DFT results

At the r2SCAN+rVV10 with HSE06 band edges level, the R-3m TlSbTe$_{2}$(11-20)/P4$_{2}$/mnm ZnF$_{2}$(100) heterojunction shows a valence-band edge of TlSbTe$_{2}$ above that of ZnF$_{2}$ of 4.45 eV and a conduction-band edge of TlSbTe$_{2}$ above that of ZnF$_{2}$ of -1.59 eV.

At the PBEsol level, orthorhombic Sr$_{3}$Mg$_{4}$Ge$_{4}$ (No. 71) shows a smallest principal value of the phonon-limited resistivity tensor at 300 K of 58.41 micro-ohm cm, a maximum-to-minimum directional resistivity ratio of 5.33, a phonon-limited electrical resistivity at 77 K from the Ziman formula of 18.15 micro-ohm cm, a phonon-limited temperature coefficient of resistivity α (300 K) of 0.356 % per K, a τ$_{Drude}$(300 K) of 18.0 fs and a Drude plasma frequency ω$_{p}$ from PBEsol of 1.61 eV.

According to r2SCAN+rVV10 with HSE06 band edges, the Pn-3m Ag$_{2}$O(110)/Pnma Sb$_{2}$Se$_{3}$(100) heterojunction has a valence-band edge of Ag$_{2}$O above that of Sb$_{2}$Se$_{3}$ of -0.426 eV and a conduction-band edge of Ag$_{2}$O above that of Sb$_{2}$Se$_{3}$ of -0.736 eV.

At the r²SCAN level, orthorhombic Ca$_{3}$Al$_{2}$As$_{4}$ (No. 58) shows an Al 3p electron count per atom (filled states) of 1.9, an As 4s electron count per atom (filled states) of 1.6, an arsenic 4s band centre (filled states only, valence band top at zero) of -10.40 eV, an As 4p electron count per atom (filled states) of 4.5 and an arsenic 4p band centre (filled states only, valence band top at zero) of -2.13 eV.